DFT results

- cubic BAs (F-43m), B vacancy: r2SCAN with HSE06 band edges (remark: further charges may be stable) zero phonon line (electron capture at charge 0) 1.06 eV, relaxation energy (electron capture at charge 0) 0.15 eV, mean phonon energy (electron capture at charge 0) 51 meV, lower bound on the Huang Rhys factor (electron capture at charge 0) 3.0, classical barrier to nonradiative capture (electron capture at charge 0) 1.36 eV, emission peak if radiative (electron capture at charge 0) 0.91 eV
- monoclinic lutetium titanium oxide Lu2Ti4O11 (#15), O vacancy, site (0.13, 0.2, 0.95), multiplicity 8, Wyckoff letter f: r2SCAN with HSE06 band edges (remark: further charges may be stable) zero phonon line (hole capture at charge +1) 3.60 eV, mean phonon energy (hole capture at charge +1) 61 meV, emission peak if radiative (hole capture at charge +1) 2.43 eV
- monoclinic barium strontium tungsten oxide Ba2SrWO6 (#12), H interstitial defect: r2SCAN with HSE06 band edges zero phonon line (hole capture at charge 0) 3.79 eV, relaxation energy (hole capture at charge 0) 0.96 eV, mean phonon energy (hole capture at charge 0) 79 meV, classical barrier to nonradiative capture (hole capture at charge 0) 2.07 eV, emission peak if radiative (hole capture at charge 0) 2.83 eV, emission width at 300 K (hole capture at charge 0) 0.68 eV
- YF3 (P63/m), S on F's site: r2SCAN with HSE06 band edges (remark: further charges may be stable) zero phonon line (electron capture at charge 0) 5.22 eV, relaxation energy (electron capture at charge 0) 1.49 eV, mean phonon energy (electron capture at charge 0) 44 meV, lower bound on the Huang Rhys factor (electron capture at charge 0) 33.9, classical barrier to nonradiative capture (electron capture at charge 0) 2.35 eV, emission peak if radiative (electron capture at charge 0) 3.73 eV
- trigonal magnesium zinc phosphide Mg2ZnP2 (#156), P self-interstitial: r2SCAN with HSE06 band edges zero phonon line (hole capture at charge 0) 0.84 eV, relaxation energy (hole capture at charge 0) 0.81 eV
- tetragonal barium hafnium oxide Ba3Hf2O7 (#139), O vacancy, at (0, 0, 0.5) on the 2b Wyckoff position: r2SCAN with HSE06 band edges (remark: further charges may be stable) zero phonon line (hole capture at charge +1) 3.31 eV, mean phonon energy (hole capture at charge +1) 53 meV, emission peak if radiative (hole capture at charge +1) 2.45 eV
- Al17O21N3 (P1), Al vacancy, site 1a at 0.0 1.0 0.51: r2SCAN with HSE06 band edges (remark: further charges may be stable) zero phonon line (electron capture at charge -2) 3.20 eV, relaxation energy (electron capture at charge -2) 1.31 eV, mean phonon energy (electron capture at charge -2) 78 meV, lower bound on the Huang Rhys factor (electron capture at charge -2) 16.8, classical barrier to nonradiative capture (electron capture at charge -2) 0.69 eV, emission peak if radiative (electron capture at charge -2) 1.89 eV
- Dion–Jacobson layered perovskite CsBa2Ta3O10, substitutional N impurity at the O site, Wyckoff 2e, x = 0, y = 0.5, z = 0.5: r2SCAN with HSE06 band edges (remark: further charges may be stable) zero phonon line (electron capture at charge 0) 1.89 eV, mean phonon energy (electron capture at charge 0) 56 meV, classical barrier to nonradiative capture (electron capture at charge 0) 0.12 eV
- BaZn(CO3)F2 (P63/m), Zn vacancy: r2SCAN with HSE06 band edges zero phonon line (electron capture at charge -1) 4.71 eV, relaxation energy (electron capture at charge -1) 1.49 eV, mean phonon energy (electron capture at charge -1) 97 meV, classical barrier to nonradiative capture (electron capture at charge -1) 1.73 eV, emission peak if radiative (electron capture at charge -1) 3.22 eV, emission width at 300 K (electron capture at charge -1) 0.92 eV
- tetragonal CeSiO4 (#141), substitutional P impurity at the Si site: r2SCAN with HSE06 band edges (remark: further charges may be stable; Its formation energy is below zero at every Fermi level, so either the crystal takes up this defect in bulk, or a competing phase that would limit it isn't listed) zero phonon line (hole capture at charge 0) 2.42 eV, relaxation energy (hole capture at charge 0) 0.26 eV, emission peak if radiative (hole capture at charge 0) 2.16 eV, emission width at 300 K (hole capture at charge 0) 0.27 eV
- monoclinic YScO2Se (#11), substitutional Zr impurity at the Y site: r2SCAN with HSE06 band edges (remark: further charges may be stable) zero phonon line (hole capture at charge 0) 2.58 eV, relaxation energy (hole capture at charge 0) 0.53 eV, mean phonon energy (hole capture at charge 0) 56 meV, lower bound on the Huang Rhys factor (hole capture at charge 0) 9.4, classical barrier to nonradiative capture (hole capture at charge 0) 1.97 eV, emission peak if radiative (hole capture at charge 0) 2.05 eV
- MgTe2O5 (Pbcn), Te on Mg's site: r2SCAN with HSE06 band edges zero phonon line (hole capture at charge -2) 1.78 eV, relaxation energy (hole capture at charge -2) 0.78 eV, mean phonon energy (hole capture at charge -2) 47 meV, classical barrier to nonradiative capture (hole capture at charge -2) 0.32 eV, emission peak if radiative (hole capture at charge -2) 1.00 eV, emission width at 300 K (hole capture at charge -2) 0.53 eV